Q: What does r2SCAN give for HfRuRhIn [P-43m]?
A: The volume of the unit cell (Z = 4) is 264.0 Å³ and the volume per atom is 16.50 Å³.